Compound, Symmetry, Case, Functional, Remark, Result
BaCoCu2O4 (barium cobalt copper oxide), "P4/mmm, no. 123", -, optB86b-vdW, -, density of electronic states g(E) within roughly 0.2 eV on either side of the Fermi level 0.744 states/eV per atom; DOS spin polarization near EF -77.62 %; largest local spin magnetic moment μ_spin 1.358 μ_B
zincblende GaSb, "F-43m, no. 216", "Ta_i diffusion, doubly positive, unpaired electrons: 3", r²SCAN, "The search reached its limit of time before it had tried every likely hop, so a lower path is likelier than usual; The lowest form's or the saddle's largest moves, in the smaller cell and then in HSE06, add up to over 0.8 Å, so HSE06's value is less sure", energy barrier for three-dimensional migration 1.47 eV
LiTlAgCl5 (lithium thallium silver chloride), "C2/c, no. 15", -, r²SCAN+rVV10, -, distance to the convex hull 36 meV per atom; cohesive energy per atom 2.85 eV atom⁻¹; mass per unit volume 4.24 g/cc; formation enthalpy with spin-orbit coupling -1.122 eV atom⁻¹
PdAs2O6, "Pmna, no. 53", -, r²SCAN, -, elastic modulus c11 121 GPa; elastic modulus c12 34.8 GPa; elastic modulus c13 27.6 GPa; elastic modulus c22 50.9 GPa; elastic modulus c23 -2.4 GPa; elastic modulus c33 37.2 GPa